Computed values

r2SCAN+rVV10 predicts that TlKB2Br8 (R-3, No. 148) has a principal EFG component V_zz at the B site of -0.20 ×10²¹ V/m², an asymmetry parameter of the electric field gradient at B of 0.00, a B quadrupolar coupling constant C_Q (absolute value) of 0.196 MHz and a highest-frequency B NQR line of 0.098 MHz.
DFT-r2SCAN gives potassium metaphosphate (Pnma, No. 62) an occupation n_3p per K atom of 6.0, a normalized first moment of the occupied K 3p projected density of states about the VBM of -10.81 eV, an occupation n_3p per P atom of 1.2, a normalized first moment of the occupied P 3p projected density of states about the VBM of -5.36 eV, an occupation n_2p per O atom of 5.0 and a normalized first moment of the occupied O 2p projected density of states about the VBM of -2.62 eV.
r2SCAN+U gives MnBa2O3F (P4/nmm, No. 129) a bulk elastic modulus of 94 GPa.
DFT-r2SCAN predicts that IrNi9Co2 (P4/mmm, No. 123) has a saturation magnetisation μ_0M_s of 1.02 T and a Fermi-level spin polarization of -69 %.
PBEsol+SOC gives IrPbRbH6 (P3m1, No. 156) (constrained to the CsPbIrH6 lattice) a calculated direct gap E_g,dir of 1.912 eV.
DFT-r2SCAN predicts that CoHf2Ge2 (C2/m, No. 12) has an elastic constant C44 of 94.7 GPa, an elastic constant C55 of 77.2 GPa, an elastic constant C66 of 85.1 GPa, an elastic constant C15 of -4.7 GPa, an elastic constant C25 of 18.3 GPa and an elastic constant C35 of 11.1 GPa.
r2SCAN+rVV10 predicts that Sn3Se4Te2 (P-3m1, No. 164) has a N(E) within ~0.2 eV of E_F of 0.163 states/eV per atom.
r2SCAN+rVV10 gives neodymium(III) telluride (Pnma, No. 62) an avg. on-site spring constant k of Nd of 97 N/m and an avg. on-site spring constant k of Te of 86 N/m.
DFT-r2SCAN predicts that PdCaSeO6 (P312, No. 149) (T = 600 K) has a frequency ω at which the normalized cumulative κ_L reaches 50% of 98 cm-1 and a frequency ω at which the normalized cumulative κ_L reaches 90% of 212 cm-1.
DFT-r2SCAN gives Fe6MgGe6 (P6/mmm, No. 191) a lightness in the CIE L*a*b* color space of 76, a CIELAB a* (+ red, − green) of 2, a CIE b* of 3 and a C*_ab of 3.
optB88-vdW predicts that Al3Ga4N4As3 (Imm2, No. 44) has a N(E) within ~0.4 eV of E_F of 0.090 states/eV per atom.
DFT-r2SCAN gives NbMn (Pm-3m) a bulk elastic modulus of 233 GPa.